Ba₂ScCmO₆ (Fm3̄m, cubic) by DFT-r2SCAN => sizes of spin moments (with spin-orbit coupling, Cm) 4.72 μB, net spin moment (with spin-orbit coupling) 4.84 μB per formula unit
ordered VTe₀.₅Se₁.₅ (P6̄m2, hexagonal) by r2SCAN+rVV10 => sizes of spin moments (with spin-orbit coupling, V) 1.12 μB
lanthanum plutonium oxide (LaPu₂O₆) (Immm, orthorhombic) by DFT-r2SCAN => sizes of spin moments (with spin-orbit coupling, Pu) 3.12 μB
Cu₂YSrBaTlO₇ (Pm, monoclinic) by DFT-r2SCAN => sizes of spin moments (with spin-orbit coupling, Cu) 0.49 μB
intermetallic Ni₂Pt (Cmcm, orthorhombic) by DFT-r2SCAN => sizes of spin moments (with spin-orbit coupling, Ni) 0.89 μB, sizes of spin moments (with spin-orbit coupling, Pt) 0.37 μB, net spin moment (with spin-orbit coupling) 2.01 μB per formula unit
hafnium titanium indium carbide (Hf₂TiInC) (P4/mmm, tetragonal) by DFT-r2SCAN => sizes of spin moments (with spin-orbit coupling, Ti) 0.39 μB
manganese gold selenide (MnAuSe₂) (R3̄m, rhombohedral) by DFT-r2SCAN => sizes of spin moments (with spin-orbit coupling, Mn) 3.95 μB
lithium protactinium titanium selenide (Li₃Pa₂TiSe₆) (C2/m, monoclinic) by DFT-r2SCAN => sizes of spin moments (with spin-orbit coupling, Pa) 1.05 μB, sizes of spin moments (with spin-orbit coupling, Ti) 1.35 μB
potassium thallium tantalum chloride (KTlTaCl₆) (P3̄1c, trigonal) by r2SCAN+rVV10 => sizes of spin moments (with spin-orbit coupling, Ta) 0.54 μB, net spin moment (with spin-orbit coupling) 0.97 μB per formula unit
intermetallic ZrNiRhPt (Pmmm, orthorhombic) by DFT-r2SCAN => sizes of spin moments (with spin-orbit coupling, Ni) 0.52 μB, sizes of spin moments (with spin-orbit coupling, Rh) 0.20 μB, net spin moment (with spin-orbit coupling) 0.62 μB per formula unit
potassium manganese scandium telluride (K₄MnSc₃Te₈) (R3̄m, rhombohedral) by r2SCAN+rVV10 => sizes of spin moments (with spin-orbit coupling, Mn) 4.26 μB, net spin moment (with spin-orbit coupling) 4.11 μB per formula unit
CsPbFe2Cl8 (P-1) by r2SCAN+U+rVV10 => sizes of spin moments (with spin-orbit coupling, Fe) 3.71 μB, net spin moment (with spin-orbit coupling) 9.00 μB per formula unit
strontium lanthanum antimonide (SrLa₃Sb₃) (P2₁3, cubic) by r2SCAN+rVV10 => sizes of spin moments (with spin-orbit coupling, La) 0.25 μB, net spin moment (with spin-orbit coupling) 1.85 μB per formula unit
ZrRb₃Sb₂Te₆ (C2/m, monoclinic) by r2SCAN+rVV10 => sizes of spin moments (with spin-orbit coupling, Zr) 0.49 μB, net spin moment (with spin-orbit coupling) 0.97 μB per formula unit
Tl4NpO5 (I4/m) by DFT-r2SCAN => sizes of spin moments (with spin-orbit coupling, Np) 0.93 μB
thallium technetium chloride (TlTcCl₄) (P1̄, triclinic) by r2SCAN+rVV10 => sizes of spin moments (with spin-orbit coupling, Tc) 0.86 μB
intermetallic Hf₂FeCo (P4/mmm, tetragonal) by DFT-r2SCAN => sizes of spin moments (with spin-orbit coupling, Hf) 0.27 μB, sizes of spin moments (with spin-orbit coupling, Fe) 1.20 μB, sizes of spin moments (with spin-orbit coupling, Co) 1.28 μB, net spin moment (with spin-orbit coupling) 1.20 μB per formula unit
plutonium fluoride (Pu₂F₅) (C2/c, monoclinic) by DFT-r2SCAN => sizes of spin moments (with spin-orbit coupling, Pu) 4.64 μB
lithium neptunium zirconium oxide (Li₂NpZrO₆) (R3, rhombohedral) by DFT-r2SCAN => sizes of spin moments (with spin-orbit coupling, Np) 0.95 μB
Mg3IrO6 (R-3) by DFT-r2SCAN => sizes of spin moments (with spin-orbit coupling, Ir) 1.10 μB
CoPt6Ga (P4/mmm) by DFT-r2SCAN => sizes of spin moments (with spin-orbit coupling, Co) 2.40 μB
lanthanum actinium iron nitride (LaAcFeN₃) (P2₁/m, monoclinic) by DFT-r2SCAN => sizes of spin moments (with spin-orbit coupling, Fe) 2.89 μB
intermetallic Nb₆FePt (Pm3̄, cubic) by DFT-r2SCAN => sizes of spin moments (with spin-orbit coupling, Fe) 2.66 μB
intermetallic Ti₆NiPt₅ (C2/m, monoclinic) by DFT-r2SCAN => sizes of spin moments (with spin-orbit coupling, Ti) 0.58 μB
Sc2AgSn (P4/mmm) by DFT-r2SCAN => sizes of spin moments (with spin-orbit coupling, Sc) 0.29 μB
intermetallic Ni₄Pt₇ (P1̄, triclinic) by DFT-r2SCAN => sizes of spin moments (with spin-orbit coupling, Ni) 1.01 μB, sizes of spin moments (with spin-orbit coupling, Pt) 0.31 μB, net spin moment (with spin-orbit coupling) 5.83 μB per formula unit
rubidium neptunium sulfide (Rb₂Np₂S₅) (Cmce, orthorhombic) by r2SCAN+rVV10 => sizes of spin moments (with spin-orbit coupling, Np) 2.79 μB, net spin moment (with spin-orbit coupling) 5.74 μB per formula unit
europium gold arsenide (EuAuAs) (P6₃/mmc, hexagonal) by DFT-r2SCAN => sizes of spin moments (with spin-orbit coupling, Eu) 6.82 μB, net spin moment (with spin-orbit coupling) 6.94 μB per formula unit
ordered TiPtIn₀.₅Al₀.₅ (P6̄m2, hexagonal) by DFT-r2SCAN => sizes of spin moments (with spin-orbit coupling, Ti) 0.49 μB
Ta₆TiC₃S₆ (C2/m, monoclinic) by DFT-r2SCAN => sizes of spin moments (with spin-orbit coupling, Ti) 1.03 μB, net spin moment (with spin-orbit coupling) 1.53 μB per formula unit
Ni5Pd5Pt2 (C2/m) by DFT-r2SCAN => sizes of spin moments (with spin-orbit coupling, Ni) 0.99 μB, sizes of spin moments (with spin-orbit coupling, Pd) 0.30 μB, sizes of spin moments (with spin-orbit coupling, Pt) 0.41 μB, net spin moment (with spin-orbit coupling) 6.81 μB per formula unit
intermetallic NiPtCu (I4mm, tetragonal) by DFT-r2SCAN => sizes of spin moments (with spin-orbit coupling, Ni) 0.75 μB, sizes of spin moments (with spin-orbit coupling, Pt) 0.19 μB, net spin moment (with spin-orbit coupling) 0.91 μB per formula unit